Compound & Symmetry & Theory & Conventional cell volume (Z = 2) [Å³] & Volume per atom [Å³] \\
\hline
SnAl2PbO6 & Amm2 & SevenNet-l3i5 (machine-learned potential) & 234.4 & 11.72 \\